Simulation summary

Formula, Symmetry, Functional, Second-highest principal plasma energy divided by the highest, Solar absorptance of a flat surface [%], Visible light transmittance of a film 10 nm thick [%], Quasi-static Q_LSPR (−ε1/ε2) at 633 nm, Reflectance R at λ = 633 nm [%], Absolute reflectance anisotropy between polarizations at 633 nm [points]
trigonal TiTeS, P3m1, r2SCAN+rVV10, 1, 55, 38, 0.00, 37, 3
rhombohedral Sc₄Zn₃Ga intermetallic, R3̄m, r²SCAN, 0.99, 48, 25, 0.00, 53, 0